Calculated properties

With r²SCAN, we obtain for Au₅Zn₄Sn (space group P4/mmm, No. 123) a density of 13.41 g/cm^3, an avg. NN distance rNN of 2.760 Å, a cell length a of 3.187 Å, a unit-cell edge length c of 16.64 Å and an average Sn-site bond length (14 nearest neighbors) of 3.236 Å.

With r²SCAN+rVV10, we obtain for amorphous La59Hf41 oxide (remark: a learned potential made the glass) a density of 7.399 g/cm^3, a Young's modulus E of 92.800 GPa, a mean cation coordination number of 6.480, an average bond distance of 2.340 Å and a per-atom formation energy of -3.741 eV per atom.

With r²SCAN, we obtain for NbBe2C2 (space group P63/mmc) a density of 5.22 g/cm^3, a ΔE vs. competing phases of 69 meV/atom, an E_coh per atom of 6.21 eV per atom and a N(EF) of 0.41 per eV per atom.

With GGA-PBEsol, we obtain for W3Mo3Co4Be2C2 (space group F-43m) a density of 11.69 g/cm^3, a ΔE vs. competing phases of 23 meV/atom and a N(EF) of 0.61 per eV per atom.